1. BeCrCsSe3 (#63): r2SCAN+rVV10 mean field temperature 132 K, magnon bandwidth 42 meV, slowest magnon speed 2.1 km/s
2. C6H11NSe5 (#1), 6 GPa: r2SCAN+D3(BJ) hole mass (harmonic mean over directions) 1.667 m_e
3. PbGeO4 (Pnc2): r2SCAN elastic Debye temperature 297.8 K
4. Cu2GeHgSTe3 (#8), (100) face, terminated by half a plane of Hg over 3 Te and, on the other side, terminated by half a plane of Hg over Cu2Ge: r2SCAN+rVV10 mean surface energy 0.53 J/m², mean tensile surface stress averaged over directions 0.6 N/m
5. B12Zr (#225), neutral boron vacancy, B-rich chemical potentials: r2SCAN unrelaxed formation energy 3.65 eV, change of net moment 0.0 μB
6. Br4PbV (#12): r2SCAN+U+rVV10 hole mass (at 2° from c) 1.9 m_e, hole mass (along b) 4.0 m_e, hole mass (at 2° from the normal to the bc plane) 21 m_e
7. MgSnTe4Tl2 (#121), gap: HSE06, wavelength: 589, thickness: 500: HSE06 (with r2SCAN's spin-orbit coupling added) calculated band gap with spin-orbit coupling 0.82 eV, calculated excess of the least direct gap over the band gap with spin-orbit coupling 0.02 eV
8. Fdd2 TiP2S6(100) contacted by P63/mmc Re(10-11): r2SCAN+rVV10 with HSE06 band edges (remark: this method failed a lab check: a barrier's change between two metals on one substrate) electron barrier 0.60 eV, hole barrier 1.72 eV
9. Mg8AlSn7As16 (I-4): r2SCAN shear modulus 20 GPa, Young's modulus 52 GPa
10. Ag9CaSr2 (#166): r2SCAN nearest neighbours (Ag–Ag) 2.82 Å, nearest neighbours (Sr–Ag) 3.29 Å, nearest neighbours (Ca–Ag) 3.30 Å
11. As2BaGeO8 (#12): PBEsol onset of strong absorption (10 per μm) 4.411 eV, reflectance at 589 nm 10.78 %, refractive index at 589 nm 1.978, extinction coefficient at 589 nm 0.000, refractive index at 193 nm 2.044, extinction coefficient at 193 nm 0.635
12. AgCu2Pd (#225): r2SCAN interband ε2 (0.5 eV) 81, interband ε2 (0.75 eV) 27, interband ε2 (1 eV) 14, interband ε2 (1.25 eV) 14, interband ε2 (1.5 eV) 13, interband ε2 (2 eV) 13